{"compound": "tetragonal PbPt5Si", "space_group": "P4/mmm, no. 123", "method": "anisotropic Eliashberg theory in r²SCAN", "anisotropic Eliashberg T_c (r2SCAN) [K]": 0.0}